Computed values

Q: What does r2SCAN+rVV10 give for monoclinic Tl2Ag2HfTe4 [C2/m, monoclinic]?
A: The formation energy is -0.48 eV per atom.

Task: estimate the PBEsol+DMFT result for the (10-10) surface of hexagonal Ni3In (13.7 Å film).
Answer: largest lasting moment of a d shell in the paramagnet 0.396 μB, largest instantaneous moment of a d shell 1.022 μB and mass enhancement of the quasiparticles 1.977

Task: estimate the DFT-LDA result for cubic YScAgIn [F-43m, cubic] (remark: doubtful: it includes the strain energy of another functional's geometry).
Answer: formation energy -0.42 eV per atom

Task: estimate the r2SCAN+U result for tetragonal CaYNiO4 [I4mm, tetragonal].
Answer: volume 11.5 Å³ per atom

Task: estimate the r2SCAN+rVV10 result for I41/amd Mo2N(001) on I41md NbP(001).
Answer: shortest distance across 2.25 Å

Q: What does DFT (r2SCAN) give for orthorhombic La6Fe2Au [Immm, orthorhombic]?
A: The calculated band gap with spin-orbit coupling is 0.00 eV.

Task: estimate the DFT (r2SCAN) result for Fe14ZnGa [Cmmm].
Answer: mean Bader basin volume (Fe) 11.8 Å³, mean Bader basin volume (Zn) 12.1 Å³ and mean Bader basin volume (Ga) 13.2 Å³

Task: estimate the HSE06+SOC result for a Ge/Si1−xGex (x = 0.75) heterostructure on a (001) Ge substrate.
Answer: electron barrier from the first layer into the second -0.078 eV, hole barrier from the first layer into the second 0.150 eV, calculated first layer's gap 0.716 eV and calculated second layer's gap 0.788 eV

Q: What does r2SCAN+rVV10 give for the (1 1 0) surface of monoclinic SiSe2 (silicon(IV) selenide) [P2_1/c, monoclinic] (outermost layer Se, subsurface Se and SiSe2)?
A: The surface energy is 0.30 J/m².

Task: estimate the r2SCAN+rVV10 result for orthorhombic CsCuAuS2 [Cmme, orthorhombic].
Answer: net magnetic moment 0.00 μB per atom

Q: What does DFT (r2SCAN) give for tetragonal CaFeNiP2 [I-4m2, tetragonal]?
A: The field gradient Vzz (Ca) is -0.73 ×10²¹ V/m², the field gradient's asymmetry (Ca) is 0.04, the quadrupole coupling size (Ca) is 0.721 MHz, the highest NQR line (Ca) is 0.154 MHz, the field gradient Vzz (Fe) is 2.87 ×10²¹ V/m² and the field gradient's asymmetry (Fe) is 0.17.

Task: estimate the DFT (r2SCAN) result for tetragonal CaSr3Pd [I4mm, tetragonal] (on the lattice of BaSr3Pd).
Answer: density of states within about 0.2 eV of the Fermi level 0.736 states/eV per atom, shear modulus (Hill average) 9.69 GPa, Young's modulus (Hill average) 23.04 GPa, elastic constant C11 30.16 GPa, elastic constant C12 8.77 GPa and elastic constant C13 5.22 GPa